When NdTbO2(CN2) (space group P3m1, trigonal) is calculated with r2SCAN (remark: 4f levels left out), the energy above the hull (EAH) is 11 meV atom⁻¹ and the theoretical density is 5.96 g cm⁻³.
We ran r2SCAN on Mg2ZnIrO6 (space group R3) and found that its energy above the hull (EAH) is 38 meV atom⁻¹, its energy of cohesion is 4.70 eV per atom, its theoretical density is 6.36 g cm⁻³ and its DFT+SOC formation energy is -1.798 eV per atom.
When K2LaNb5O15 (space group P4/mbm, tetragonal) is calculated with r2SCAN, the energy above the hull (EAH) is 0.0 meV atom⁻¹, the energy of cohesion is 6.50 eV per atom and the theoretical density is 4.90 g cm⁻³.
We ran r2SCAN+rVV10 on NaLiPb2Cl6 (space group R3, rhombohedral) and found that its energy above the hull (EAH) is 44 meV atom⁻¹, its energy of cohesion is 3.37 eV per atom, its theoretical density is 4.24 g cm⁻³ and its DFT+SOC formation energy is -1.626 eV per atom.
We ran r2SCAN on IrPSe (space group Pbca, orthorhombic) and found that its energy above the hull (EAH) is 14 meV atom⁻¹, its energy of cohesion is 5.09 eV per atom, its theoretical density is 9.90 g cm⁻³ and its DFT+SOC formation energy is -0.733 eV per atom. When IrPSe (pyrite type, P213) is measured, the density is 10.3 g/cm³ (298 K, ordered, X-ray density).
We ran r2SCAN+U on Mg2NiO3 (space group Immm, orthorhombic) and found that its energy above the hull (EAH) is 3 meV atom⁻¹ and its theoretical density is 4.66 g cm⁻³.
We ran r2SCAN on Ho2CF2 (space group P-3m1, trigonal) (remark: 4f levels left out) and found that its energy above the hull (EAH) is 0.0 meV atom⁻¹ and its theoretical density is 8.83 g cm⁻³.
We ran r2SCAN+rVV10 on KLaHgSe3 (space group Cmcm, orthorhombic) and found that its energy above the hull (EAH) is 16 meV atom⁻¹, its energy of cohesion is 3.80 eV per atom, its theoretical density is 5.68 g cm⁻³ and its DFT+SOC formation energy is -1.475 eV per atom.
When CuZnCl3 (space group C2/m) is calculated with r2SCAN+rVV10, the energy above the hull (EAH) is 60 meV atom⁻¹, the energy of cohesion is 3.00 eV per atom and the theoretical density is 3.50 g cm⁻³.
When Ti3Sn7O20 (space group Cmmm, orthorhombic) is calculated with r2SCAN, the energy above the hull (EAH) is 30 meV atom⁻¹, the energy of cohesion is 5.40 eV per atom, the theoretical density is 6.18 g cm⁻³ and the DFT+SOC formation energy is -2.271 eV per atom.
When La4GaSb (space group C2/c, monoclinic) is calculated with r2SCAN, the energy above the hull (EAH) is 76 meV atom⁻¹, the energy of cohesion is 4.23 eV per atom, the theoretical density is 6.56 g cm⁻³ and the DFT+SOC formation energy is -0.715 eV per atom.
We ran r2SCAN+rVV10 on CeS2I2 (space group C2/m, monoclinic) and found that its energy above the hull (EAH) is 20 meV atom⁻¹, its energy of cohesion is 3.97 eV per atom, its theoretical density is 4.34 g cm⁻³ and its DFT+SOC formation energy is -1.283 eV per atom.
We ran r2SCAN on Na2AmIO6 (space group R-3, rhombohedral) and found that its energy above the hull (EAH) is 81 meV atom⁻¹, its energy of cohesion is 3.92 eV per atom, its theoretical density is 6.37 g cm⁻³ and its DFT+SOC formation energy is -1.653 eV per atom.
We ran r2SCAN+rVV10 on Sr2BiInSe5 (space group Cmc21, orthorhombic) and found that its energy above the hull (EAH) is 0.0 meV atom⁻¹, its energy of cohesion is 3.90 eV per atom, its theoretical density is 5.87 g cm⁻³ and its DFT+SOC formation energy is -1.359 eV per atom.
When C14H15NO5S (space group Cc, monoclinic) is calculated with r2SCAN+rVV10, the energy above the hull (EAH) is 206 meV atom⁻¹, the energy of cohesion is 4.89 eV per atom and the theoretical density is 1.61 g cm⁻³.
When Rb3I2Cl (space group P-3m1) is calculated with r2SCAN+rVV10, the energy above the hull (EAH) is 13 meV atom⁻¹, the energy of cohesion is 3.01 eV per atom, the theoretical density is 3.46 g cm⁻³ and the DFT+SOC formation energy is -1.878 eV per atom.
We ran r2SCAN+rVV10 on CsNaZrCl6 (space group P-31c, trigonal) and found that its energy above the hull (EAH) is 49 meV atom⁻¹, its energy of cohesion is 3.99 eV per atom and its theoretical density is 2.50 g cm⁻³.
We ran r2SCAN+rVV10 on CrSe2 (space group R3m, rhombohedral) and found that its energy above the hull (EAH) is 151 meV atom⁻¹, its energy of cohesion is 3.59 eV per atom and its theoretical density is 5.75 g cm⁻³.
We ran r2SCAN+rVV10 on AgOsCl5 (space group C2/c, monoclinic) and found that its energy above the hull (EAH) is 68 meV atom⁻¹, its energy of cohesion is 3.23 eV per atom, its theoretical density is 4.83 g cm⁻³ and its DFT+SOC formation energy is -0.621 eV per atom.
When RbTaMoO6 (space group Imma, orthorhombic) is calculated with r2SCAN, the energy above the hull (EAH) is 31 meV atom⁻¹, the energy of cohesion is 6.05 eV per atom, the theoretical density is 5.49 g cm⁻³ and the DFT+SOC formation energy is -2.557 eV per atom.
We ran r2SCAN+rVV10 on CsEr3Se5 (space group Pnma, orthorhombic) (remark: 4f levels left out) and found that its energy above the hull (EAH) is 0.0 meV atom⁻¹ and its theoretical density is 6.32 g cm⁻³.
When kaliochalcite (KCu2H3S2O10) is calculated with r2SCAN, the energy above the hull (EAH) is 0.0 meV atom⁻¹, the energy of cohesion is 4.12 eV per atom and the theoretical density is 3.44 g cm⁻³.
When C13H13AgN2O2S (space group P-1, triclinic) is calculated with r2SCAN+rVV10, the energy above the hull (EAH) is 230 meV atom⁻¹, the energy of cohesion is 4.86 eV per atom and the theoretical density is 1.92 g cm⁻³.
When Hg2(H4TeO6)(H6TeO6)·2H2O (space group P-1, triclinic) is calculated with r2SCAN+rVV10, the energy above the hull (EAH) is 19 meV atom⁻¹, the energy of cohesion is 3.46 eV per atom, the theoretical density is 4.53 g cm⁻³ and the DFT+SOC formation energy is -0.985 eV per atom.
We ran r2SCAN+rVV10 on RbAc5Se8 (space group I-4, tetragonal) and found that its energy above the hull (EAH) is 0.0 meV atom⁻¹, its energy of cohesion is 5.29 eV per atom, its theoretical density is 7.35 g cm⁻³ and its DFT+SOC formation energy is -2.314 eV per atom.
When CaAg5F8 (space group I-4) is calculated with r2SCAN, the energy above the hull (EAH) is 20 meV atom⁻¹, the energy of cohesion is 3.52 eV per atom and the theoretical density is 6.42 g cm⁻³.
When AcPdTeO6 (space group P-31c, trigonal) is calculated with r2SCAN, the energy above the hull (EAH) is 13 meV atom⁻¹, the energy of cohesion is 4.74 eV per atom, the theoretical density is 7.00 g cm⁻³ and the DFT+SOC formation energy is -1.737 eV per atom.
When RbHgRhF6 (space group P312, trigonal) is calculated with r2SCAN, the energy above the hull (EAH) is 6 meV atom⁻¹, the energy of cohesion is 3.37 eV per atom, the theoretical density is 4.91 g cm⁻³ and the DFT+SOC formation energy is -2.043 eV per atom.
We ran r2SCAN+U on Tl3Cu2HgF9 (space group C2) and found that its energy above the hull (EAH) is 16 meV atom⁻¹, its theoretical density is 8.00 g cm⁻³ and its DFT+SOC formation energy is -1.821 eV per atom.
We ran r2SCAN on Na3LaU2N6 (space group C2/m) and found that its energy above the hull (EAH) is 0.0 meV atom⁻¹, its energy of cohesion is 5.07 eV per atom, its theoretical density is 6.80 g cm⁻³ and its DFT+SOC formation energy is -1.203 eV per atom.
We ran r2SCAN on Tl2Pt2O7 (space group Fd-3m) and found that its energy above the hull (EAH) is 0.0 meV atom⁻¹, its energy of cohesion is 4.07 eV per atom, its theoretical density is 11.44 g cm⁻³ and its DFT+SOC formation energy is -0.846 eV per atom.
We ran r2SCAN+rVV10 on CsLi3Np2S6 (space group C2/m) and found that its energy above the hull (EAH) is 101 meV atom⁻¹, its energy of cohesion is 4.46 eV per atom, its theoretical density is 4.44 g cm⁻³ and its DFT+SOC formation energy is -1.605 eV per atom.